First-principles data

crystal	symmetry	case	method	remark	result
VTiSiC3	P3m1	+3.6% shear strain between [11-20] and [1-100]	WC	-	calculated bandgap energy 0.00 eV
Ba3Al2As4	Pnma	-	r2SCAN+rVV10	-	average on-site IFC (Ba) 60 N/m; average on-site IFC (Al) 130 N/m; average on-site IFC (As) 105 N/m
monoclinic Ir₃In₂Sn₂	C2/m	-	r²SCAN	-	CIELAB lightness L* 75; CIE 1976 a* coordinate 2; color parameter b* 5; C* 5
orthorhombic nickel aluminate (NiAl₂O₄)	Imma	-	r2SCAN+U	-	hole effective mass along the b axis 0.62 m_0; hole effective mass along c 2.9 m_0
cubic NiSi₆₄	P4̄3m	hole transport	r2SCAN + spin-orbit coupling	The undoped crystal's own electrons and holes change the coefficient by 10 μV/K or more up to 10¹⁸ per cm³ at 600 K and up to 10¹⁹ at 900 K, and the second set's often at heavier doping and lower temperature too. Those values, of which some even have their sign reversed, hang on the gap, and on giving electrons and holes the same relaxation time. HSE06 gives these bands a gap of 0.98 eV	thermopower S with 1e+18 carriers/cm³ at 900 K -23 μV K⁻¹; thermopower S with 1e+19 carriers/cm³ at 900 K 266 μV K⁻¹; thermopower S with 1e+20 carriers/cm³ at 900 K 276 μV K⁻¹; thermopower S with 1e+21 carriers/cm³ at 900 K 90 μV K⁻¹
orthorhombic K₂PdTeS	Imm2	-	r2SCAN+rVV10	-	volume per atom 27.9 Å3/atom
monoclinic KLi₂UCl₆	C2/c	-	r2SCAN+U	-	ΔE_hull 68 meV per atom; mass density 2.68 g/cm³
AgHfGeO5	C2/c	-	r²SCAN	-	volume per atom 13.0 Å3/atom